DFT results

Crystal	Space group	Theory	Remark	Bulk modulus B [GPa]
C3H5ClN2S	P21/c	MACE-MPA-0+D3(BJ) (machine-learned potential)	doubtful: it relaxed to a cell whose proportions differ from the given one's by over 8%	15